DFT results

Ba3CuPtO6 (space group C2/c); r²SCAN+U; calculated band gap E_g 1.5 eV
Ce2UO6 (space group P-3m1); HSE06; calculated band gap E_g 0.2 eV
SrPdP2O7 (space group Imma); HSE06; calculated band gap E_g 2.5 eV
Ag2GeSe2S (space group Cmc21); HSE06; calculated band gap E_g 1.1 eV
Li2Zn3O4 (space group I-43m); r2SCAN; calculated band gap E_g 2.0 eV
Ru2Co3Ni (11-20) surface (space group P3m1), 5.2-Å-thick slab; HSEsol; calculated band gap E_g 0.0 eV
TiGeO4 (space group Cmmm), -0.75% [001] uniaxial strain; PBEsol+U; calculated band gap E_g 1.5 eV
Ni9CdIn2 (space group P-3m1), lattice fixed to that of Pt9CdIn2; PBEsol+SOC; calculated band gap E_g 0.0 eV